According to AMSET (on r²SCAN's bands), PdSiS3 in C2/m (wavelength: 443, thickness: 2000, diameter: 50, bias: 3, gap: HSE06, bands: semilocal) has an electron mobility (μ_e) in the PD of 298.8 cm²/Vs and a hole mobility in the photodiode of 27.3 cm²/Vs.

At the r2SCAN level, IrAl3 in P-3m1 shows a calculated band gap E_g of 0.00 eV.

At the r²SCAN shifted to the HSE06 gap level, F4 Li2 Zn1 in C2/m shows an index of refraction at 19° to the a-axis for a wavelength of 589 nm of 1.38, a refractive index (589 nm, 35° from c) of 1.39 and an index of refraction for b-polarized light (589 nm) of 1.40.

According to r2SCAN, Ag3 As2 Cs3 in R-3m has a hole effective mass m_h* harmonically averaged over directions of 1.036 m₀.

At the r²SCAN+U level, Mg13Ni10O24 in P-1 shows a calculated band gap E_g of 0.82 eV.

At the r²SCAN+rVV10 level, Sn2GeI6 in P-31m shows a distance to the convex hull of 5 meV per atom, a cohesive energy of 2.64 eV atom⁻¹, a crystal density of 5.06 g/cm³ and a SOC-corrected formation energy of -0.429 eV atom⁻¹.

At the HSE06 level, Ce6 Mn1 S14 Si2 in P3 shows a calculated smallest valence-to-conduction band separation at the same k-point of 2.37 eV.

According to r2SCAN, WGe2 in I4/mmm (+2% biaxial strain in the (001) plane) has a lowest q = 0 optical phonon frequency ν_opt (minus sign if imaginary) of 148.3 cm^-1.

At the r2SCAN level, Cr1 S3 U1 in Pnma shows a heat of formation of -1.50 eV atom⁻¹.

At the r2SCAN level, PrSc3(BO3)4 in C2/c (at 300 K) shows a cubic-to-harmonic force ratio in percent at classical thermal displacements of 13, a four-phonon scattering as a percentage of all scattering of heat-carrying phonons of 19 and a percentage contribution of tunneling to thermal conductivity of 22.

At the r2SCAN level, Ge1 Li2 Np1 Se4 in P2/m shows a calculated smallest valence-to-conduction band separation at the same k-point of 0.52 eV and a calculated band gap in the presence of spin-orbit coupling of 0.43 eV.

According to r²SCAN+SOC, anti-Ruddlesden–Popper Ba4As2O in I4/mmm (remark: The undoped crystal's own electrons and holes change the coefficient by 10 μV/K or more up to 10¹⁸ per cm³ at 900 K, and the second set's often at heavier doping and lower temperature too. Those values hang on the gap, and on giving electrons and holes the same relaxation time. r2SCAN usually makes a gap too narrow. HSE06 gives these bands a gap of 1.13 eV) has an equilibrium electron-hole pair density of the undoped crystal at 600 K of 4.9e+15 cm⁻³ and an equilibrium electron-hole pair density of the undoped crystal at 900 K of 2.2e+17 cm⁻³.

At the r²SCAN+rVV10 level, P-62m TaN(10-10) on R-3m Ba3P2O8(01-15) (remark: this method failed a lab check: work of separation) shows a separation work of 2.10 J/m².

At the r2SCAN level, Bi2Rh2O7 in Fd-3m shows an ε″ (interband, 3 eV) of 4.6 and an ε″ (interband, 5 eV) of 11.

At the r²SCAN+U level, Sr3V5O12 in I41/acd shows an electron mass m* in the basal (ab) plane of 19 m₀ and a conduction-band effective mass along c of 26 m₀.

According to r²SCAN+rVV10 with HSE06 band edges, Pbcn CaNb2O6(010) on P2/c InNbO4(110) has a band offset VBM(CaNb2O6) − VBM(InNbO4) of -0.86 eV and a band offset CBM(CaNb2O6) − CBM(InNbO4) of -0.44 eV.

According to r2SCAN, double perovskite calcium magnesium tungstate (at 600 K) has an ω at 50% κ_ph accumulation of 73 cm^-1 and an ω at 90% κ_ph accumulation of 290 cm^-1.

At the PET-OMAD-S (machine-learned potential) level, Mg1 Pb3 Sn2 Te6 in C2/m (remark: without LO-TO splitting) shows a highest Γ-point phonon frequency of 170 cm^-1.

According to r²SCAN+rVV10 with HSE06 band edges, a vacant Cd site in Cd3 S2 Se1 in Fdd2 (site 16b at 0.01 0.08 0.5, in the growth that favours it most) (remark: further charges may be stable) has a defect formation energy of the +4 charge state for E_F at the valence band edge of 1.80 eV, a defect formation energy of the +3 charge state for E_F at the valence band edge of 1.51 eV, a defect formation energy of the +2 charge state for E_F at the valence band edge of 1.35 eV, a defect formation energy of the 0 charge state for E_F at the valence band edge of 2.38 eV, a defect formation energy of the -1 charge state for E_F at the valence band edge of 2.96 eV and a defect formation energy of the -2 charge state for E_F at the valence band edge of 4.05 eV.

According to r2SCAN, Cu4 Ni1 Pd1 in P4/mmm has a resistivity–mean free path product along the worst axis of 10.7 ×10⁻¹⁶ Ω m².

According to r2SCAN, La2Pt12Ga7 in P-6 has a density of states at the Fermi level of 0.36 per eV per atom.

At the HISS level, Ag1 Al1 F6 In1 Tl1 in F-43m shows a highest Γ-point phonon frequency of the simulation cell of 560.5 cm^-1.

At the r²SCAN+rVV10 level, amorphous As9S85Se6 (remark: a learned potential made the glass; its conductivities tend to be high) shows a minimum thermal conductivity κ_min at room temperature from the Cahill model of 0.30 W/(m·K), a high-T Cahill-Watson-Pohl minimum thermal conductivity of 0.31 W/(m·K), a longitudinal sound velocity of 2.41 km/s and a shear wave speed of 1.30 km/s.

At the r2SCAN level, Al1 S3 Y1 in Pnma shows a shear modulus of 31 GPa and a Young modulus of 81 GPa.